{"formula": "WC-type niobium nitride (NbN)", "sg": "P-6m2", "case": "-1% biaxial strain in the (10-10) plane", "xc": "PBEsol+DMFT", "Sommerfeld coefficient γ [mJ/(mol K²)]": 0.362, "measured": "unstrained NbN (phase not stated): Sommerfeld coefficient = 2.6 mJ/(mol K²) (low-temperature specific heat)"}
{"formula": "RuNbO4", "sg": "P-421m", "xc": "PBEsol+DMFT", "Sommerfeld coefficient γ [mJ/(mol K²)]": 12.756}